| Formula | Symmetry | Case | Functional | b* component in CIE L*a*b* color space | Metric chroma (C*) | Flat-surface solar absorptance [%] | Daylight transmittance at a film thickness of 10 nm [%] | Width of the energy window where the principal components of Re ε differ in sign [eV] | Polarised reflectance contrast ΔR at 633 nm [points] |
|---|---|---|---|---|---|---|---|---|---|
| Rb$_{14}$Cu$_{30}$Au$_{15}$ | #123 | wavelength: 633, thickness: 10 | r2SCAN | -6 | 9 | 53 | 61 | 0.18 | 5 |